First-principles data

Task: estimate the r2SCAN+rVV10 result for Pt2VS6 in P-1.
Answer: μ_V 1.03 μ_B

Q: What does PBEsol give for tetragonal AlNiCoNb in P4/nmm (remark: doubtful)?
A: The magnetic moment is 0.28 Bohr magnetons per atom.

Q: What does r2SCAN+rVV10 give for tetragonal WSi₂(001) on top of SnSe(010) [Cmcm]?
A: The shortest distance across the interface is 2.37 Å and the interface dipole is 0.76 eV.

Task: estimate the r2SCAN result for rhombohedral HgRb₂Cs₂P₂ in R3̄m.
Answer: r²SCAN bandgap excluding SOC 1.16 eV

Task: estimate the r2SCAN+rVV10 result for triclinic C₅H₄LiNO₃S in P1̄.
Answer: electron DOS mass mde 9.0 mₑ, effective density of states in the conduction band at 300 K 6.8e+20 cm⁻³, spacing of the two lowest CBs 0.00 eV, mh 26 mₑ, hole density-of-states effective mass 15 mₑ and valence band effective density of states Nv at 300 K 1.5e+21 cm⁻³

Task: estimate the r2SCAN+U result for trigonal Mn₂CuF₉ in P3̄m1.
Answer: shear modulus G 47 GPa and tensile modulus 124 GPa

Task: estimate the PBEsol+DMFT result for hexagonal CrAs₂ in P6₃/mmc.
Answer: largest long-lived d-shell local moment in the paramagnetic state 0.272 μ_B, max. instantaneous d moment 2.053 μ_B and mass enhancement factor 1.462

Q: What does r2SCAN give for orthorhombic Co₆FePd in Cmmm?
A: The magnetic moment is 1.81 Bohr magnetons per atom.